LaCN2Cl [#11] by DFT (r2SCAN) (remark: doubtful) => CBM effective mass 2.21 m_e
GeSbTe [#52] by r2SCAN+rVV10 => calculated minimum vertical band gap in the presence of SOC 0.82 eV
MnPt8 [#139], +6.75% shear deformation between [100] and [001] by DFT (PBEsol) => DOS within ~0.2 eV of E_F 1.173 states/eV per atom, degree of spin polarisation around E_F 25.42 %, largest local magnetic moment (spin contribution) 3.586 μ_B, energy difference ΔE with respect to the unstrained lattice 23.90 meV/atom, shear stress 7.693 GPa
Li3Sr2TaN4 [#58], absolute temperature 300 K by DFT (r2SCAN) => lattice thermal conductivity (k_L) 2.2 W/(m K), isotopically pure lattice thermal conductivity 2.2 W/(m K), phonon thermal conductivity for a grain size of 100 nm 1.6 W/(m K), phonon thermal diffusivity D_ph 0.91 mm²/s, constant-volume heat capacity 2.37 MJ/(m³ K), heat-capacity-weighted phonon–phonon linewidth in per cent of frequency 3.7
AgMn5I12 [C2/m] by r2SCAN+U+rVV10 => DOS at E_F with SOC 0.35 per eV per atom
CoCu2 [#63] by DFT (r2SCAN) => C44 41.6 GPa, C55 64.3 GPa, C66 51.3 GPa
La2AuGa3Al4 [#115] by DFT (r2SCAN) => V/N 20.4 Å^3/atom
Ba6P3O [#36] by r2SCAN+rVV10 => root-mean-square displacement of Ba along one axis at 298 K 0.132 angstrom, root-mean-square displacement of P along one axis at 298 K 0.134 angstrom, root-mean-square displacement of O along one axis at 298 K 0.142 angstrom
Li4Tl3Sn [#139] by DFT (r2SCAN) => ρ × λ (worst axis) 16.5 ×10⁻¹⁶ Ω m²
MnRu3Si4 [#146] by DFT (r2SCAN) => G 97 GPa, Young's modulus (Y) 251 GPa
Ga2SbTe4Cl7 [#14] by r2SCAN+rVV10 => average Ga Bader charge 1.64 e, average Sb Bader charge 0.64 e, average Te Bader charge 0.06 e, average Cl Bader charge -0.60 e
CeNiZn(11-20) surface [#189] by DFT (r2SCAN) => surface energy 1.21 J m⁻²
BaEuCu2Sb2 [#164] by r2SCAN+rVV10 => heat of formation -0.84 eV atom⁻¹
YPS4 [P-1] by hybrid DFT (HSE06) => calculated smallest direct band-gap energy E_g,dir 3.15 eV, bandgap calculated with spin–orbit coupling (SOC) 3.05 eV
Cd7S5Te2 [#160] by DFT (r2SCAN) => lowest zone-center optical phonon frequency (negative if imaginary) 17.84 cm^-1, average κ_L at room temperature 3.837 W/(m K), phonon thermal conductivity κ_ph in the plane normal to c at room temperature 4.414 W/(m K), lattice thermal conductivity (κ_xx + κ_yy + κ_zz)/3 at room temperature with one isotope per element 3.920 W/(m K)
LaCu2Ga [#166] by RPA@r2SCAN => heat of formation -0.33 eV atom⁻¹